{"formula": "RuCo2Ag", "sg": "P3m1", "xc": "DFT (r2SCAN)", "remark": "another spin order may be lower", "total magnetic moment [μB/formula unit]": 3.41}
{"formula": "V2RuGe", "sg": "Ama2", "xc": "DFT (r2SCAN)", "total magnetic moment [μB/formula unit]": 0.00}
{"formula": "Ta6C5", "sg": "No. 12", "xc": "DFT (r2SCAN)", "total spin moment [μB/formula unit]": 0.00}
{"formula": "RhThTe", "sg": "No. 129", "xc": "r²SCAN+rVV10", "magnetic moment per formula unit [μB]": 0.00}
{"formula": "BaTe2O6", "sg": "No. 63", "xc": "DFT-PBE", "magnetic moment [μB/formula unit]": 0.00}
{"formula": "AgMn2TlTe4", "sg": "No. 121", "xc": "mBJ", "magnetic moment per formula unit [μB]": 0.00}
{"formula": "Ti2Mn2GaC3", "sg": "No. 194", "xc": "DFT (r2SCAN)", "magnetic moment [μB/formula unit]": 0.00}
{"formula": "Co2MnAl", "sg": "No. 225", "xc": "DFT (r2SCAN)", "total spin moment per formula unit [μB]": 4.14}
{"formula": "ICl (iodine monochloride)", "sg": "No. 14", "xc": "r²SCAN+D4", "total magnetic moment [μB/formula unit]": 0.00}
{"formula": "orthorhombic ZnSiN2", "sg": "Pna21", "xc": "DFT (r2SCAN)", "net moment per formula unit [μB]": 0.00}
{"formula": "Ge2TeS", "sg": "P21/m", "xc": "r²SCAN+rVV10", "magnetic moment per formula unit [μB]": 0.00}
{"formula": "Sr2ZnOsO6", "sg": "No. 225", "xc": "DFT-PBEsol", "remark": "another spin order may be lower", "net moment m per formula unit [μ_B]": 1.99}
{"formula": "Ag2MnTe2", "sg": "No. 72", "xc": "DFT-PBE", "net moment per formula unit [μB]": 0.00}
{"formula": "CsGdHgS3", "sg": "No. 63", "xc": "r²SCAN+rVV10", "net moment m per formula unit [μ_B]": 0.00}
{"formula": "Y2CoRu2", "sg": "No. 71", "xc": "DFT-PBEsol", "remark": "another spin order may be lower", "net magnetic moment [μB/formula unit]": 1.07}
{"formula": "MnCoTe", "sg": "F-43m", "xc": "revTPSS", "magnetic moment per formula unit [μB]": 4.00}
{"formula": "Sr2AuN", "sg": "No. 63", "xc": "DFT-PBE", "total magnetic moment [μB/formula unit]": 0.00}
{"formula": "Y3PdZn3", "sg": "No. 44", "xc": "DFT (r2SCAN)", "net moment [μB/formula unit]": 0.49}
{"formula": "CoPdMnNi", "sg": "No. 12", "xc": "hybrid DFT (HSE06)", "remark": "another spin order may be lower", "net magnetic moment [μB per formula unit]": 7.11}
{"formula": "Ba2Y5Mg6", "sg": "No. 123", "xc": "DFT (r2SCAN)", "remark": "the magnetic order is undecided", "total spin moment [μB/formula unit]": 0.61}
{"formula": "NdNiO3", "sg": "Pm-3m", "xc": "DFT-PBEsol", "remark": "not the ground state", "magnetic moment [μB per formula unit]": 0.00}
{"formula": "Ni3PdSe2", "sg": "Pmma", "xc": "DFT (r2SCAN)", "remark": "the magnetic order is undecided", "total magnetic moment [μB per formula unit]": 0.00}
{"formula": "LiScO2 (lithium scandate)", "sg": "No. 141", "xc": "r²SCAN+rVV10", "total magnetic moment [μB per formula unit]": 0.00}
{"formula": "Mn3FeNi2", "sg": "No. 123", "xc": "DFT (r2SCAN)", "remark": "doubtful: it relaxed to a cell whose proportions differ from the given one's by over 8%; another spin order may be lower", "net moment per formula unit [μB]": 15.62}